Crystal & Space group & Theory & Unit-cell volume [Å³] & Number of formula units Z \\
\hline
W$_2$TiSe$_6$ & P$\bar{6}$m2 & rVV10 & 201.6 & 1 \\